We ran r²SCAN+U on FeMoF6 (space group #83) and found that its net magnetic moment is 0.00 μB per formula unit.

We ran PBEsol on FePt12In3 (space group #123) and found that its net magnetic moment is 4.49 μB per formula unit.

We ran LDA on Rh4CoPtAl6 (space group #123) and found that its net magnetic moment is 0.00 μB per formula unit.

We ran PBEsol on TaNb3Co8 (space group #44) (remark: doubtful; another spin order may be lower) and found that its net magnetic moment is 1.85 μB per formula unit.

We ran r2SCAN on NaLaSi4 (space group #164) and found that its net magnetic moment is 0.00 μB per formula unit.

We ran HSE06+D3 on wurtzite GaAs (space group P63mc) and found that its net magnetic moment is 0.00 μB per formula unit.

We ran r2SCAN on theta-iron carbide and found that its net magnetic moment is 6.98 μB per formula unit.

We ran r²SCAN+U on Mg4VO5 (space group #87) and found that its net magnetic moment is 0.00 μB per formula unit.

We ran r2SCAN on LiAl5S8 (space group F-43m) and found that its net magnetic moment is 0.00 μB per formula unit.

We ran r2SCAN on Hf2Mn4Zn3C3 (space group #12) and found that its net magnetic moment is 0.00 μB per formula unit.

When V2MoOs (space group #225) is calculated with r2SCAN, the net magnetic moment is 0.00 μB per formula unit.

We ran r2SCAN on ScCrP (space group #189) and found that its net magnetic moment is 0.00 μB per formula unit.

When Sc2Ni2In (space group #127) is calculated with r2SCAN, the net magnetic moment is 0.00 μB per formula unit.

We ran r²SCAN+rVV10 on RbMnAs (space group #129) and found that its net magnetic moment is 0.00 μB per formula unit.

We ran TPSS on L10 NiFe (space group P4/mmm) and found that its net magnetic moment is 3.20 μB per formula unit.

When Zr2MoC3 (space group #164) is calculated with r2SCAN, the net magnetic moment is 0.00 μB per formula unit.

When Ti3AlCrN5 (space group #8) is calculated with PBEsol (remark: another spin order may be lower), the net magnetic moment is 0.81 μB per formula unit.

We ran r²SCAN+rVV10 on Sn5SbTe4 (space group #139) and found that its net magnetic moment is 0.00 μB per formula unit.

When LiNiGaF6 (space group #102) is calculated with r²SCAN+U, the net magnetic moment is 0.00 μB per formula unit.

When LiAgSbNi3O8 (space group R3m) is calculated with PBEsol (remark: another spin order may be lower), the net magnetic moment is 3.00 μB per formula unit.

When Bi8Ga16MoS31 (space group #1) is calculated with r²SCANh (remark: the magnetic order is undecided), the net magnetic moment is 4.00 μB per formula unit.

We ran LDA on Sr2RuSnO6 (space group Fm-3m) (remark: other calculations of this phase find no net moment) and found that its net magnetic moment is 2.01 μB per formula unit.

When NiCu3Zn (space group #65) is calculated with r2SCAN, the net magnetic moment is 0.00 μB per formula unit.

When Ti4ON (space group #43) is calculated with r2SCAN, the net magnetic moment is 0.00 μB per formula unit.